According to DFT-r2SCAN, FeRhIr (P3m1) has an electronic DOS at the Fermi energy of 1.16 per eV per atom.
According to DFT-r2SCAN, rhombohedral Cu$_{6}$Zn (R$\bar{3}$) has an electronic DOS at the Fermi energy of 0.29 per eV per atom.
At the DFT-r2SCAN level, monoclinic Ti$_{4}$Co$_{2}$Ni$_{3}$ (C2/m) shows an electronic DOS at the Fermi energy of 0.66 per eV per atom.
According to r2SCAN+rVV10, monoclinic Ca$_{2}$GaBiP (P2$_{1}$/m) has an electronic DOS at the Fermi energy of 0.39 per eV per atom.
At the DFT-r2SCAN level, Rh6 Si4 U1 (P-6m2) shows an electronic DOS at the Fermi energy of 0.33 per eV per atom.
According to DFT-r2SCAN, orthorhombic Ba$_{2}$NiSn$_{3}$ (Fmmm) has an electronic DOS at the Fermi energy of 0.63 per eV per atom.
At the DFT-r2SCAN level, ZrFe4Al (F-43m) shows an electronic DOS at the Fermi energy of 0.72 per eV per atom.
According to DFT-r2SCAN, HfCuAu (I4mm) has an electronic DOS at the Fermi energy of 0.32 per eV per atom.
According to DFT-r2SCAN, orthorhombic La$_{2}$PtSn$_{3}$ (Pmm2) has an electronic DOS at the Fermi energy of 0.45 per eV per atom.
At the DFT-r2SCAN level, Ti5Nb5Sb6 (Amm2) shows an electronic DOS at the Fermi energy of 0.57 per eV per atom.
At the DFT-r2SCAN level, orthorhombic La$_{4}$PdGe (Pmmn) shows an electronic DOS at the Fermi energy of 0.95 per eV per atom.
According to DFT-r2SCAN, hexagonal Sc$_{2}$MoFe$_{3}$ (P6$_{3}$/mmc) has an electronic DOS at the Fermi energy of 0.84 per eV per atom.
According to DFT-r2SCAN, PdIn2 (I4/mcm) has an electronic DOS at the Fermi energy of 0.38 per eV per atom.
According to DFT-r2SCAN, cubic NbMnRuSn (F$\bar{4}$3m) has an electronic DOS at the Fermi energy of 0.53 per eV per atom.
At the DFT-r2SCAN level, hexagonal Mg$_{5}$Zn$_{4}$ (P6$_{3}$/mcm) shows an electronic DOS at the Fermi energy of 0.33 per eV per atom.
At the DFT-r2SCAN level, Zr2CuAg (P4mm) shows an electronic DOS at the Fermi energy of 0.56 per eV per atom.